Calculated properties

Al2C2Hf3Ti [P3m1, No. 156] was studied in PBEsol+DMFT, where its electronic heat capacity coefficient γ equals 5.832 mJ/(mol K²).
Within PBEsol+DMFT, TiSe2 [R3m] is found to have an electronic heat capacity coefficient γ of 1.473 mJ/(mol K²).
Within PBEsol+DMFT, STeV [I212121, No. 24] is found to have an electronic heat capacity coefficient γ of 31.08 mJ/(mol K²).
Au3Ni [P4/mmm, No. 123] was studied in PBEsol+DMFT, where its electronic heat capacity coefficient γ equals 7.516 mJ/(mol K²).
In the lab, BFe (Pnma) shows a Sommerfeld coefficient of 10.33 mJ/(mol K²). BFe [P-6m2, No. 187] was studied in PBEsol+DMFT, where its electronic heat capacity coefficient γ equals 2.674 mJ/(mol K²).
AuNb [P4/mmm, No. 123] was studied in PBEsol+DMFT, where its electronic heat capacity coefficient γ equals 4.866 mJ/(mol K²).
Within PBEsol+DMFT, a (110)-oriented Hf2MoPd surface [Fm-3m, No. 225] (11.5 Å film) is found to have an electronic heat capacity coefficient γ of 6.928 mJ/(mol K²).
The (0001) surface of Ti6Bi2N [P-3m1] (4.8 Å film) was studied in PBEsol+DMFT, where its electronic heat capacity coefficient γ equals 63.792 mJ/(mol K²).
Within PBEsol+DMFT, GeNbSc [I4/mmm, No. 139] is found to have an electronic heat capacity coefficient γ of 9.636 mJ/(mol K²).
Within PBEsol+DMFT, Au4Ti3 [I4/mmm, No. 139] is found to have an electronic heat capacity coefficient γ of 19.726 mJ/(mol K²).
Within PBEsol+DMFT, ZrNi2As2 [P-3m1] is found to have an electronic heat capacity coefficient γ of 8.675 mJ/(mol K²).
CRu2 [Pnnm, No. 58] was studied in PBEsol+DMFT, where its electronic heat capacity coefficient γ equals 8.853 mJ/(mol K²).
Within PBEsol+DMFT, Ta7Cr [Cmmm] is found to have an electronic heat capacity coefficient γ of 26.240 mJ/(mol K²).
As2CsSe7V [C2, No. 5] (on the lattice of CsVAs2S7) was studied in PBEsol+DMFT, where its electronic heat capacity coefficient γ equals 14.84 mJ/(mol K²).
Within PBEsol+DMFT, B2CNiPtY [Cmme, No. 67] (1 + 1 superlattice) is found to have an electronic heat capacity coefficient γ of 6.120 mJ/(mol K²).
IrLu2Ni3 [R-3m, No. 166] was studied in PBEsol+DMFT, where its electronic heat capacity coefficient γ equals 17.700 mJ/(mol K²).
Ba2Nb5O9 [P4/mmm, No. 123] (+0.75% biaxial strain in the (100) plane) was studied in PBEsol+DMFT, where its electronic heat capacity coefficient γ equals 9.20 mJ/(mol K²).
Ca2CrO4 [I4/mmm, No. 139] was studied in PBEsol+DMFT, where its electronic heat capacity coefficient γ equals 38.535 mJ/(mol K²).
Within PBEsol+DMFT, Ni2AuZn [Cmmm] is found to have an electronic heat capacity coefficient γ of 7.512 mJ/(mol K²).
Ir5Mo [Cmmm, No. 65] (at 12 GPa) was studied in PBEsol+DMFT, where its electronic heat capacity coefficient γ equals 10.572 mJ/(mol K²).
Within PBEsol+DMFT, Co7Pt [Fm-3m, No. 225] (+3% biaxial strain in the (001) plane) is found to have an electronic heat capacity coefficient γ of 145.36 mJ/(mol K²).
Within PBEsol+DMFT, Cr4CoNiB4 [Pmmm] (-2% biaxial strain in the (100) plane) is found to have an electronic heat capacity coefficient γ of 22.04 mJ/(mol K²).
Within PBEsol+DMFT, AlMn3V2 [Cmmm, No. 65] (+1.6% uniaxial strain along [100]) is found to have an electronic heat capacity coefficient γ of 47.760 mJ/(mol K²).
Within PBEsol+DMFT, Ni4In [Imma] is found to have an electronic heat capacity coefficient γ of 37.660 mJ/(mol K²).